Computed values

manganese zinc tin nitride (Mn6ZnSnN2) in P4/mmm
functional: HSE
remark: another spin order may be lower
total magnetic moment per formula unit: 19.14 μB

Ta2Ge in Pnma
functional: r²SCAN
total magnetic moment per formula unit: 0.00 μB